Calculated properties

tetragonal NiPt₂Ti (P4/mmm) by DFT (r2SCAN) → bulk modulus 243 GPa